{"compound": "ScMoO4", "space_group": "Pbcn", "method": "r2SCAN+U", "vibrational entropy (50 K) [J/(mol K)]": 3.6, "vibrational entropy (100 K) [J/(mol K)]": 19.8, "vibrational entropy (200 K) [J/(mol K)]": 63.6, "vibrational entropy (298 K) [J/(mol K)]": 103.8, "vibrational entropy (600 K) [J/(mol K)]": 193.2, "vibrational entropy (1000 K) [J/(mol K)]": 265.8}
{"compound": "Ca3Al2Ge3O12 garnet", "method": "r2SCAN", "isochoric heat capacity (50 K) [J/(mol K)]": 26, "isochoric heat capacity (100 K) [J/(mol K)]": 114, "isochoric heat capacity (200 K) [J/(mol K)]": 268, "isochoric heat capacity (298 K) [J/(mol K)]": 358, "isochoric heat capacity (600 K) [J/(mol K)]": 454, "isochoric heat capacity (1000 K) [J/(mol K)]": 482}
{"compound": "V2O", "space_group": "P-3m1", "method": "PBEsol+DMFT", "electronic heat capacity coefficient γ [mJ/(mol K²)]": 6.750}
{"compound": "Ni4GaGe3", "space_group": "Cm", "method": "r2SCAN", "energy above hull [meV/atom]": 26, "cohesive energy [eV/atom]": 4.41, "states at Fermi level [per eV per atom]": 0.44, "unenhanced Sommerfeld coefficient [mJ/(mol K²)]": 8.32, "density [g/cm³]": 8.21}
{"compound": "LaAuGa3", "space_group": "I4mm", "method": "r2SCAN", "energy above hull [meV/atom]": 0.0, "cohesive energy [eV/atom]": 3.90, "states at Fermi level [per eV per atom]": 0.26, "unenhanced Sommerfeld coefficient [mJ/(mol K²)]": 3.10, "density [g/cm³]": 8.81, "formation energy with spin-orbit coupling [eV/atom]": -0.746}
{"compound": "Zr2Ni2Sb", "system": "(100) film, about 10 Å thick (on the ordered crystal's own axes), with Cu for the outermost Ni", "method": "PBEsol+DMFT", "electronic heat capacity coefficient γ [mJ/(mol K²)]": 7.345}
{"compound": "Y2Mg3Pd4", "space_group": "P-3m1", "method": "r2SCAN", "energy above hull [meV/atom]": 78, "cohesive energy [eV/atom]": 3.98, "states at Fermi level [per eV per atom]": 0.51, "unenhanced Sommerfeld coefficient [mJ/(mol K²)]": 10.71, "density [g/cm³]": 6.48}
{"compound": "amorphous Co75Ga12Zr7B6", "method": "r2SCAN", "remark": "a learned potential made the glass", "vibrational entropy at 300 K [k_B per atom]": 3.62, "zero-point energy [meV/atom]": 37.9}
{"compound": "AgAu2BiO", "space_group": "P1", "method": "PET-MAD, harmonic, on a structure that the potential relaxed and DFT didn't", "ratio of the lowest phonon gap's upper edge to its lower (1 if there is no gap) by a learned potential": 1.03, "zero-point energy by a learned potential [meV per atom]": 26.5, "vibrational entropy at 298 K by a learned potential [J/(mol K)]": 217.0}
{"compound": "FeNiRh4S8", "space_group": "F-43m", "method": "PBEsol+DMFT", "electronic heat capacity coefficient γ [mJ/(mol K²)]": 14.64}
{"compound": "ScNi2Si2", "space_group": "I4/mmm", "method": "r2SCAN", "energy above hull [meV/atom]": 0.0, "cohesive energy [eV/atom]": 5.34, "states at Fermi level [per eV per atom]": 0.68, "unenhanced Sommerfeld coefficient [mJ/(mol K²)]": 7.95, "density [g/cm³]": 5.29}
{"compound": "ZrPtIn", "space_group": "F-43m", "method": "PBEsol", "remark": "doubtful: the average over energy may be far from the value at the Fermi level itself, and can even change the other way", "heat capacity at constant pressure at 300 K [J/(mol K)]": 76.23, "entropy at 298.15 K [J/(mol K)]": 121.26}
{"compound": "YFe4Si2", "space_group": "Pnnm", "method": "r2SCAN", "energy above hull [meV/atom]": 31, "cohesive energy [eV/atom]": 4.98, "states at Fermi level [per eV per atom]": 0.42, "unenhanced Sommerfeld coefficient [mJ/(mol K²)]": 6.86, "density [g/cm³]": 6.14}
{"compound": "Sc6NiTe2", "space_group": "P-62m", "method": "r2SCAN", "vibrational entropy (50 K) [J/(mol K)]": 32.4, "vibrational entropy (100 K) [J/(mol K)]": 108.0, "vibrational entropy (200 K) [J/(mol K)]": 232.2, "vibrational entropy (298 K) [J/(mol K)]": 315.0, "vibrational entropy (600 K) [J/(mol K)]": 468.0, "vibrational entropy (1000 K) [J/(mol K)]": 581.4}
{"compound": "SnSi5C6", "space_group": "C222", "method": "PBEsol", "lowest optical phonon at the zone centre (negative if imaginary) [cm⁻¹]": 193.0, "mean electronic relative permittivity": 7.676, "mean linear thermal expansion coefficient at 300 K [10⁻⁶/K]": 2.659, "mean Grüneisen parameter at 300 K": 0.752, "heat capacity at constant pressure at 300 K [J/(mol K)]": 175.1, "entropy at 298.15 K [J/(mol K)]": 124.1}
{"compound": "Ni3Sn4", "method": "r2SCAN", "volume change on forming from the elements [%]": -12.5, "heat of formation [kJ/mol]": -165.2, "energy above competing phases [kJ/mol]": -7.7}